DFT results

Formula  Space group  Theory  Cell volume (hexagonal axes, Z = 6) [Å³]  Volume per atom [Å³]
rhombohedral HgMgF₃  R-3m  r²SCANh  372.6  12.42